DFT results

Calculations on Mg7VO8 (space group Fm-3m, No. 225) with r²SCAN yield a cell volume of 601.6 Å³, a number of atoms in the cell of 64 and a volume per atom of 9.400 Å³.
With GGA-PBE, we obtain for MoSi (space group Cmmm, No. 65) a cell volume (4 atoms) of 57.92 Å³.
Calculations on InAl4NSb4 (space group R3m) with PET-OMat-S (machine-learned potential) yield a cell volume (hexagonal axes) of 814.1 Å³ and a number of atoms in the cell of 30.
With GGA-PBEsol, we obtain for W2TaN3 (space group P-6m2, No. 187) a cell volume of 61.67 Å³ and a number of formula units Z of 1.
With r2SCANh, we obtain for CsNiC2N2Br (space group I4/mmm, No. 139) a cell volume of 588.4 Å³ and a number of formula units Z of 4.
With GGA-PBE, we obtain for Ba2CaWS6 (space group I4/m, No. 87) a cell volume (20 atoms) of 506.0 Å³.
Calculations on MnRu2Ga (space group R-3m) with HSE yield a cell volume (hexagonal axes, 12 atoms) of 160.6 Å³ and a volume per atom of 13.38 Å³.
With r²SCAN, we obtain for Ti3CoB2 (space group Pmm2) a cell volume of 138.6 Å³ and a number of atoms in the cell of 12.